Simulation summary

[PBEsol+DMFT] Co2IrW [Cmcm, no. 63]: Sommerfeld coefficient = 15.644 mJ/(mol K²)
[DFT (r2SCAN)] PbTl2Cs [P2_1/m, no. 11]: distance to the convex hull = 30 meV atom⁻¹, atomisation energy per atom = 2.09 eV atom⁻¹, total density of states (TDOS) at EF = 0.52 per eV per atom, bare Sommerfeld coefficient = 4.88 mJ/(mol K²), density ρ = 8.03 g/cm^3, formation energy with SOC = -0.224 eV atom⁻¹
[DFT (r2SCAN)] Al2ZrGe2 [Cmcm, no. 63]: distance to the convex hull = 96 meV atom⁻¹, atomisation energy per atom = 4.44 eV atom⁻¹, total density of states (TDOS) at EF = 0.45 per eV per atom, bare Sommerfeld coefficient = 5.25 mJ/(mol K²), density ρ = 5.55 g/cm^3
[r2SCAN+rVV10] MgAl2Te4 [I-42m]: CV,m at 50 K = 66.5 J/(mol K), CV,m at 100 K = 109.9 J/(mol K), CV,m at 200 K = 149.8 J/(mol K), CV,m at 298 K = 162.4 J/(mol K), CV,m at 600 K = 171.5 J/(mol K), CV,m at 1000 K = 173.6 J/(mol K)
[r2SCAN, harmonic] B28C3 [P1, no. 1]: r2SCAN ratio of the top to the bottom of the first phonon gap (1 if gapless) = 1.02, phonon zero-point energy computed with the r2SCAN functional = 133.5 meV atom⁻¹, lattice vibrational entropy (r2SCAN, T = 298 K) = 174 J/(mol K)
[DFT (r2SCAN)] PtFeTa2 [P4/mmm, no. 123]: distance to the convex hull = 111 meV atom⁻¹, atomisation energy per atom = 6.86 eV atom⁻¹, total density of states (TDOS) at EF = 0.54 per eV per atom, bare Sommerfeld coefficient = 5.12 mJ/(mol K²), density ρ = 16.65 g/cm^3, formation energy with SOC = -0.292 eV atom⁻¹
[r2SCAN+rVV10, harmonic] 4H-SnS2 [P63mc], element: Sn: r2SCAN ratio of the top to the bottom of the first phonon gap (1 if gapless) = 1.06, phonon zero-point energy computed with the r2SCAN functional = 39.5 meV atom⁻¹, lattice vibrational entropy (r2SCAN, T = 298 K) = 87.0 J/(mol K), average vibrational frequency of Sn (r2SCAN) = 138 1/cm, average force constant of the Sn atoms from the r2SCAN meta-GGA = 181 N/m, RMS displacement of Sn along one axis at 0 K (r2SCAN) = 0.0386 Å [experimental value: SnS2 (hexagonal, P-3m1): standard entropy = 87.4 J/(mol K) (298 K)]
[DFT (r2SCAN)] potassium hexafluoroplatinate(IV) (K2PtF6) [P-3m1, no. 164]: vibrational entropy at 50 K = 32.4 J/(mol K), vibrational entropy at 100 K = 91.8 J/(mol K), vibrational entropy at 200 K = 190.8 J/(mol K), vibrational entropy at 298 K = 262.8 J/(mol K), vibrational entropy at 600 K = 405.9 J/(mol K), vibrational entropy at 1000 K = 517.5 J/(mol K)
[PBEsol+DMFT] In2ZnTi [P4/mmm, no. 123], same cell size and shape as ScZnIn2: Sommerfeld coefficient = 4.544 mJ/(mol K²)
[PBEsol+DMFT] Pd3CuSr2P4 [P-4m2, no. 115], biaxially strained by -1.5% in the (001) plane: Sommerfeld coefficient = 8.36 mJ/(mol K²)
[PBEsol+DMFT] L12 SnPd3 [Pm-3m, no. 221], biaxially strained by -0.75% in the (111) plane: Sommerfeld coefficient = 1.504 mJ/(mol K²)
[DFT (r2SCAN)] BiHfSc [I4/mmm, no. 139]: distance to the convex hull = 107 meV atom⁻¹, atomisation energy per atom = 4.68 eV atom⁻¹, total density of states (TDOS) at EF = 0.95 per eV per atom, bare Sommerfeld coefficient = 6.72 mJ/(mol K²), density ρ = 10.03 g/cm^3, formation energy with SOC = -0.425 eV atom⁻¹
[DFT (LDA)] rock-salt calcium telluride (CaTe): direction-averaged CLTE at 300 K = 14.47 ppm/K, macroscopic Grüneisen parameter at 300 K = 1.454, heat capacity at 300 K under constant pressure = 48.98 J/(mol K), 298.15 K entropy = 78.80 J/(mol K) [experimental value: standard entropy = 80.8 J/(mol K) (298 K)]
[PBEsol+DMFT] BiTi2As [R-3m, no. 166]: Sommerfeld coefficient = 6.348 mJ/(mol K²)
[DFT (r2SCAN)] Zn2IrNi5 [P-1, no. 2]: distance to the convex hull = 41 meV atom⁻¹, atomisation energy per atom = 4.26 eV atom⁻¹, total density of states (TDOS) at EF = 0.74 per eV per atom, bare Sommerfeld coefficient = 13.92 mJ/(mol K²), density ρ = 11.01 g/cm^3, formation energy with SOC = -0.092 eV atom⁻¹
[PBEsol+DMFT] TiZrHf6N2 [P4/mmm, no. 123]: Sommerfeld coefficient = 23.93 mJ/(mol K²)
[DFT (r2SCAN)] L-Mg2NF: vibrational entropy at 50 K = 2.0 J/(mol K), vibrational entropy at 100 K = 12.0 J/(mol K), vibrational entropy at 200 K = 42.0 J/(mol K), vibrational entropy at 298 K = 69.6 J/(mol K), vibrational entropy at 600 K = 130.0 J/(mol K), vibrational entropy at 1000 K = 178.8 J/(mol K)
[DFT (r2SCAN)] Mn6CoRu5 [Immm]: distance to the convex hull = 33 meV atom⁻¹, atomisation energy per atom = 4.74 eV atom⁻¹, total density of states (TDOS) at EF = 0.58 per eV per atom, bare Sommerfeld coefficient = 16.3 mJ/(mol K²), density ρ = 9.40 g/cm^3
[DFT (r2SCAN)] Mn2Rh3Ga [Cmmm]: distance to the convex hull = 6 meV atom⁻¹, atomisation energy per atom = 4.86 eV atom⁻¹, total density of states (TDOS) at EF = 0.37 per eV per atom, bare Sommerfeld coefficient = 5.22 mJ/(mol K²), density ρ = 9.78 g/cm^3
[DFT (r2SCAN)] Co4Ti4Si7 [I4/mmm, no. 139]: distance to the convex hull = 0.0 meV atom⁻¹, atomisation energy per atom = 5.39 eV atom⁻¹, total density of states (TDOS) at EF = 0.42 per eV per atom, bare Sommerfeld coefficient = 14.8 mJ/(mol K²), density ρ = 5.50 g/cm^3
[DFT (r2SCAN)] Al5Ti4 [I4/mmm, no. 139]: distance to the convex hull = 64 meV atom⁻¹, atomisation energy per atom = 4.47 eV atom⁻¹, total density of states (TDOS) at EF = 0.73 per eV per atom, bare Sommerfeld coefficient = 15.48 mJ/(mol K²), density ρ = 3.75 g/cm^3
[DFT (r2SCAN)] Ag3In-based alloy with site fractions of 5/15 Ni on the Ag sublattice and 2/5 Sb on the In sublattice (remark: it fails the test of stability): volume change on formation from the elements = -9.48 %, formation energy = 0.0418 eV/atom, decomposition energy (compound minus competing phases) = 0.16 eV/atom
[DFT (r2SCAN)] Ni2Zn3Si [Fd-3m]: vibrational entropy at 50 K = 15.6 J/(mol K), vibrational entropy at 100 K = 58.8 J/(mol K), vibrational entropy at 200 K = 134.4 J/(mol K), vibrational entropy at 298 K = 187.2 J/(mol K), vibrational entropy at 600 K = 287.4 J/(mol K), vibrational entropy at 1000 K = 363.0 J/(mol K)
[DFT (r2SCAN)] TaVB4 [Immm]: distance to the convex hull = 42 meV atom⁻¹, atomisation energy per atom = 6.95 eV atom⁻¹, total density of states (TDOS) at EF = 0.25 per eV per atom, bare Sommerfeld coefficient = 3.60 mJ/(mol K²), density ρ = 8.89 g/cm^3, formation energy with SOC = -0.718 eV atom⁻¹
[PBEsol+DMFT] CdI2-type titanium ditelluride (TiTe2), ε_[11-20] = +1%, uniaxial: Sommerfeld coefficient = 3.753 mJ/(mol K²)
[DFT (r2SCAN)] Ga12CoU4 [Im-3m, no. 229]: vibrational entropy at 50 K = 65 J/(mol K), vibrational entropy at 100 K = 223 J/(mol K), vibrational entropy at 200 K = 468 J/(mol K), vibrational entropy at 298 K = 627 J/(mol K), vibrational entropy at 600 K = 916 J/(mol K), vibrational entropy at 1000 K = 1132 J/(mol K)
[PBEsol+DMFT] Mn2Fe2Co3 [Imm2]: Sommerfeld coefficient = 55.216 mJ/(mol K²)
[DFT (r2SCAN)] GaIn4Hf2 [P4/mbm, no. 127]: distance to the convex hull = 13 meV atom⁻¹, atomisation energy per atom = 3.88 eV atom⁻¹, total density of states (TDOS) at EF = 0.39 per eV per atom, bare Sommerfeld coefficient = 6.44 mJ/(mol K²), density ρ = 9.46 g/cm^3, formation energy with SOC = -0.291 eV atom⁻¹
[PBEsol+DMFT] Cr2La2CSi2 [I4/mmm, no. 139], pressure: 6 GPa: Sommerfeld coefficient = 20.272 mJ/(mol K²)
[r2SCAN+U] MoInMnF6 [P-31c, no. 163]: CV,m at 50 K = 63.9 J/(mol K), CV,m at 100 K = 115.2 J/(mol K), CV,m at 200 K = 173.7 J/(mol K), CV,m at 298 K = 197.1 J/(mol K), CV,m at 600 K = 216.9 J/(mol K), CV,m at 1000 K = 221.4 J/(mol K)
[r2SCAN+rVV10, harmonic] ZnBeTe2 [I-42d]: r2SCAN ratio of the top to the bottom of the first phonon gap (1 if gapless) = 1.14, phonon zero-point energy computed with the r2SCAN functional = 37.7 meV atom⁻¹, lattice vibrational entropy (r2SCAN, T = 298 K) = 133.2 J/(mol K)
[PBEsol+DMFT] HgPdHf4 [P4/mmm, no. 123]: Sommerfeld coefficient = 9.996 mJ/(mol K²)